When RhTi₂Zn (P4/mmm, no. 123) is calculated with DFT (r2SCAN), the interband contribution to ε2 at 0.5 eV is 60, the interband contribution to ε2 at 0.75 eV is 40, the interband contribution to ε2 at 1 eV is 30, the interband contribution to ε2 at 1.25 eV is 27, the interband contribution to ε2 at 1.5 eV is 26 and the interband contribution to ε2 at 2 eV is 19. We ran DFT (r2SCAN) on Rh₃Te₂ (Ibam, no. 72) and found that its interband contribution to ε2 at 3 eV is 16 and its interband contribution to ε2 at 5 eV is 6.6. We ran DFT (r2SCAN) on LiSbYb (Pnma, no. 62) and found that its interband contribution to ε2 at 3 eV is 15 and its interband contribution to ε2 at 5 eV is 8.9. We ran DFT (r2SCAN) on Pd2PtAgB (P4/mmm) and found that its interband contribution to ε2 at 3 eV is 8.1 and its interband contribution to ε2 at 5 eV is 4.1. When InNTiZr₂ (P4/mmm, no. 123) is calculated with DFT (r2SCAN), the interband contribution to ε2 at 3 eV is 15 and the interband contribution to ε2 at 5 eV is 7.5. We ran DFT (r2SCAN) on Mg2Pd4GaSn (R-3m) and found that its interband contribution to ε2 at 0.5 eV is 131, its interband contribution to ε2 at 0.75 eV is 37, its interband contribution to ε2 at 1 eV is 13, its interband contribution to ε2 at 1.25 eV is 6.0, its interband contribution to ε2 at 1.5 eV is 3.0 and its interband contribution to ε2 at 2 eV is 2.8. We ran DFT (r2SCAN) on CuInS₄Ti (Imma, no. 74) and found that its interband contribution to ε2 at 3 eV is 6.5 and its interband contribution to ε2 at 5 eV is 6.4. When AgBHf (Cmcm, no. 63) is calculated with DFT (r2SCAN), the interband contribution to ε2 at 0.5 eV is 18, the interband contribution to ε2 at 0.75 eV is 15, the interband contribution to ε2 at 1 eV is 17, the interband contribution to ε2 at 1.25 eV is 19, the interband contribution to ε2 at 1.5 eV is 22 and the interband contribution to ε2 at 2 eV is 17. We ran DFT (r2SCAN) on AlPt₂Rh₈ (C2/m, no. 12) and found that its interband contribution to ε2 at 0.5 eV is 276, its interband contribution to ε2 at 0.75 eV is 158, its interband contribution to ε2 at 1 eV is 96, its interband contribution to ε2 at 1.25 eV is 67, its interband contribution to ε2 at 1.5 eV is 49 and its interband contribution to ε2 at 2 eV is 28. We ran DFT (r2SCAN) on Mg2Rh2B (Cmmm) and found that its interband contribution to ε2 at 3 eV is 9.6 and its interband contribution to ε2 at 5 eV is 7.0. When AgNScY₂ (P4/mmm, no. 123) is calculated with DFT (r2SCAN), the interband contribution to ε2 at 3 eV is 8.2 and the interband contribution to ε2 at 5 eV is 5.5. When Ga₄MgPd₂Sr (R3̄m, no. 166) is calculated with DFT (r2SCAN), the interband contribution to ε2 at 0.5 eV is 37, the interband contribution to ε2 at 0.75 eV is 29, the interband contribution to ε2 at 1 eV is 32, the interband contribution to ε2 at 1.25 eV is 16, the interband contribution to ε2 at 1.5 eV is 12 and the interband contribution to ε2 at 2 eV is 12. When LaNiCu2Ga (Imm2) is calculated with DFT (r2SCAN), the interband contribution to ε2 at 3 eV is 10 and the interband contribution to ε2 at 5 eV is 5.1. We ran DFT (r2SCAN) on Al₅MgSc₆ (Cmmm, no. 65) and found that its interband contribution to ε2 at 0.5 eV is 12, its interband contribution to ε2 at 0.75 eV is 12, its interband contribution to ε2 at 1 eV is 15, its interband contribution to ε2 at 1.25 eV is 23, its interband contribution to ε2 at 1.5 eV is 34 and its interband contribution to ε2 at 2 eV is 29. When Sc2Ga3Al (P63/mmc) is calculated with DFT (r2SCAN), the interband contribution to ε2 at 0.5 eV is 47, the interband contribution to ε2 at 0.75 eV is 35, the interband contribution to ε2 at 1 eV is 32, the interband contribution to ε2 at 1.25 eV is 25, the interband contribution to ε2 at 1.5 eV is 23 and the interband contribution to ε2 at 2 eV is 27. We ran DFT (r2SCAN) on Ga₂Li₃ (R3̄m, no. 166) and found that its interband contribution to ε2 at 3 eV is 20 and its interband contribution to ε2 at 5 eV is 4.6. We ran DFT (r2SCAN) on VWMo4 (Cmmm) and found that its interband contribution to ε2 at 3 eV is 23 and its interband contribution to ε2 at 5 eV is 20. When ordered Ba₀.₅Ca₀.₅Ni₂Si (P6̄m2, no. 187) is calculated with DFT (r2SCAN), the interband contribution to ε2 at 3 eV is 7.1 and the interband contribution to ε2 at 5 eV is 4.7. When Al₃TiZr₂ (P6₃/mmc, no. 194) is calculated with DFT (r2SCAN), the interband contribution to ε2 at 0.5 eV is 57, the interband contribution to ε2 at 0.75 eV is 36, the interband contribution to ε2 at 1 eV is 40, the interband contribution to ε2 at 1.25 eV is 38, the interband contribution to ε2 at 1.5 eV is 30 and the interband contribution to ε2 at 2 eV is 18. We ran DFT (r2SCAN) on Fe₄MnW (F4̄3m, no. 216) and found that its interband contribution to ε2 at 0.5 eV is 42, its interband contribution to ε2 at 0.75 eV is 46, its interband contribution to ε2 at 1 eV is 42, its interband contribution to ε2 at 1.25 eV is 37, its interband contribution to ε2 at 1.5 eV is 29 and its interband contribution to ε2 at 2 eV is 34. We ran DFT (r2SCAN) on Y2Rh2Cu15 (R-3m) and found that its interband contribution to ε2 at 3 eV is 11 and its interband contribution to ε2 at 5 eV is 4.9. We ran r2SCAN+U on IrMnO₈Rh₂ (Cmmm, no. 65) and found that its interband contribution to ε2 at 0.5 eV is 21, its interband contribution to ε2 at 0.75 eV is 25, its interband contribution to ε2 at 1 eV is 14, its interband contribution to ε2 at 1.25 eV is 8.5, its interband contribution to ε2 at 1.5 eV is 7.9 and its interband contribution to ε2 at 2 eV is 7.1. We ran DFT (r2SCAN) on Ge₂PtSiSr (I4mm, no. 107) and found that its interband contribution to ε2 at 3 eV is 19 and its interband contribution to ε2 at 5 eV is 8.1. When MoRhPd (I4mm) is calculated with DFT (r2SCAN), the interband contribution to ε2 at 3 eV is 21 and the interband contribution to ε2 at 5 eV is 7.0.